DFT results

1. CrSbSe4 (C2/m): r²SCAN+rVV10 largest spin moment within a sphere 2.81 μB
2. AgNpSbS4 (Imma): r²SCAN+rVV10 largest spin moment within a sphere 2.96 μB